Calculated properties

cherepanovite (RhAs), uniaxial ε_[001] = +1.6%, ε_⊥ = 0
functional: DFT (r2SCAN)
remark: doubtful
strain-induced change in total energy: 2.667 meV/atom

Ca₂AgO₆I in R3, +3% uniaxial strain parallel to [11̄00]
functional: MACE-MPA-0+D3(BJ) (machine-learned potential)
strain-induced change in total energy: 3.267 meV/atom
uniaxial stress (+ tensile, − compressive): 2.490 GPa

ScNiGa in P-62m, +3% uniaxial strain along [1-100]
functional: DFT (r2SCAN)
remark: doubtful
strain-induced change in total energy: 5.138 meV/atom

Si4Ge3Sn in Pmm2, +3% biaxial strain in the (010) plane
functional: DFT (r2SCAN)
strain-induced change in total energy: 21.56 meV/atom
half-trace of the in-plane stress tensor (compression negative): 4.956 GPa